TiRu$_{4}$Sn$_{3}$ (I4/mmm) | r²SCAN | electrons per atom (filled shells, Sn 5p): 2.6 | band centre from the Fermi level (filled shells, Sn 5p): -4.86 eV